DFT (r2SCAN) run on Al3Er2Si2 in C2/m, no. 12 finished: unscreened Drude ħω_p = 4.43 eV, lowest unscreened intraband plasma energy over electric-field directions = 3.97 eV, lowest plasmon frequency = 15.89 eV, αs (opaque sample) = 41 %, light transmittance τv of a 10 nm layer = 15 %, hyperbolic window width = 0.00 eV
DFT (r2SCAN) run on ZnNi2La2 in Cmmm, no. 65 finished: unscreened Drude ħω_p = 3.87 eV, lowest unscreened intraband plasma energy over electric-field directions = 2.94 eV, lowest plasmon frequency = 12.34 eV, plasmonic figure of merit −ε′/ε″ at 633 nm = 0.36, αs (opaque sample) = 37 %, light transmittance τv of a 10 nm layer = 25 %
DFT (r2SCAN) run on Ga3AgSr2 in Fmmm, no. 69 finished: unscreened Drude ħω_p = 3.37 eV, lowest unscreened intraband plasma energy over electric-field directions = 2.19 eV, lowest plasmon frequency = 11.34 eV, plasmonic figure of merit −ε′/ε″ at 633 nm = 1.2, αs (opaque sample) = 39 %, light transmittance τv of a 10 nm layer = 52 %
DFT (r2SCAN) run on Zr3InN in Cmcm finished: unscreened Drude ħω_p = 3.56 eV, lowest unscreened intraband plasma energy over electric-field directions = 2.06 eV, lowest plasmon frequency = 15.13 eV, αs (opaque sample) = 48 %, light transmittance τv of a 10 nm layer = 26 %, hyperbolic window width = 0.00 eV
DFT (r2SCAN) run on Zn2PdRh in Fm-3m, no. 225 finished: unscreened Drude ħω_p = 5.65 eV, lowest plasmon frequency = 19.00 eV, plasmonic figure of merit −ε′/ε″ at 633 nm = 0.04, αs (opaque sample) = 42 %, light transmittance τv of a 10 nm layer = 25 %, average interband ε₂ between 800 and 2500 nm = 19
DFT (r2SCAN) run on Ga5Cu2Mg4 in P2/m, no. 10 finished: unscreened Drude ħω_p = 6.77 eV, lowest unscreened intraband plasma energy over electric-field directions = 5.71 eV, lowest plasmon frequency = 13.36 eV, plasmonic figure of merit −ε′/ε″ at 633 nm = 0.99, αs (opaque sample) = 18 %, light transmittance τv of a 10 nm layer = 14 %
DFT (r2SCAN) run on In3Pt12Sb in P4/mmm, no. 123 finished: unscreened Drude ħω_p = 2.68 eV, lowest unscreened intraband plasma energy over electric-field directions = 2.04 eV, lowest plasmon frequency = 22.49 eV, plasmonic figure of merit −ε′/ε″ at 633 nm = 0.05, αs (opaque sample) = 39 %, light transmittance τv of a 10 nm layer = 13 %
r2SCAN+rVV10 run on Mn2Se3 in R-3m finished: unscreened Drude ħω_p = 2.89 eV, lowest unscreened intraband plasma energy over electric-field directions = 2.13 eV, lowest plasmon frequency = 18.96 eV, plasmonic figure of merit −ε′/ε″ at 633 nm = 0.17, αs (opaque sample) = 51 %, light transmittance τv of a 10 nm layer = 54 %
DFT (r2SCAN) run on BaNi5Sb2 in Immm finished: unscreened Drude ħω_p = 3.04 eV, lowest unscreened intraband plasma energy over electric-field directions = 2.33 eV, lowest plasmon frequency = 12.96 eV, plasmonic figure of merit −ε′/ε″ at 633 nm = 0.42, αs (opaque sample) = 42 %, light transmittance τv of a 10 nm layer = 40 %
DFT (r2SCAN) run on ZnCaGe2 in P2_1/m, no. 11 finished: unscreened Drude ħω_p = 4.90 eV, lowest unscreened intraband plasma energy over electric-field directions = 2.86 eV, lowest plasmon frequency = 14.16 eV, αs (opaque sample) = 45 %, light transmittance τv of a 10 nm layer = 29 %, hyperbolic window width = 0.82 eV
DFT (r2SCAN) run on Pd6ZrTe in P4/mmm, no. 123 finished: unscreened Drude ħω_p = 3.74 eV, lowest unscreened intraband plasma energy over electric-field directions = 3.30 eV, lowest plasmon frequency = 12.08 eV, αs (opaque sample) = 45 %, light transmittance τv of a 10 nm layer = 18 %, hyperbolic window width = 0.00 eV
DFT (r2SCAN) run on Ta2Rh3Ir3 in Pmmm finished: unscreened Drude ħω_p = 5.32 eV, lowest unscreened intraband plasma energy over electric-field directions = 4.93 eV, αs (opaque sample) = 41 %, light transmittance τv of a 10 nm layer = 10 %, hyperbolic window width = 0.00 eV, average interband ε₂ between 800 and 2500 nm = 27
DFT (r2SCAN) run on Zn4Pt5Nb in P4/mmm, no. 123 finished: unscreened Drude ħω_p = 5.90 eV, lowest unscreened intraband plasma energy over electric-field directions = 5.75 eV, lowest plasmon frequency = 18.72 eV, plasmonic figure of merit −ε′/ε″ at 633 nm = 0.42, αs (opaque sample) = 35 %, light transmittance τv of a 10 nm layer = 25 %
DFT (r2SCAN) run on GaAuPdMg in Pmmm, no. 47 finished: unscreened Drude ħω_p = 8.10 eV, lowest unscreened intraband plasma energy over electric-field directions = 7.49 eV, lowest plasmon frequency = 11.14 eV, plasmonic figure of merit −ε′/ε″ at 633 nm = 1.0, αs (opaque sample) = 25 %, light transmittance τv of a 10 nm layer = 32 %
DFT (r2SCAN) run on InCu8Sc3 in P3m1, no. 156 finished: unscreened Drude ħω_p = 3.06 eV, lowest unscreened intraband plasma energy over electric-field directions = 2.82 eV, lowest plasmon frequency = 12.57 eV, plasmonic figure of merit −ε′/ε″ at 633 nm = 0.33, αs (opaque sample) = 36 %, light transmittance τv of a 10 nm layer = 26 %
DFT (r2SCAN) run on ZnRhMg3 in Pmmn, no. 59 finished: unscreened Drude ħω_p = 5.49 eV, lowest unscreened intraband plasma energy over electric-field directions = 4.55 eV, lowest plasmon frequency = 12.17 eV, plasmonic figure of merit −ε′/ε″ at 633 nm = 0.55, αs (opaque sample) = 30 %, light transmittance τv of a 10 nm layer = 29 %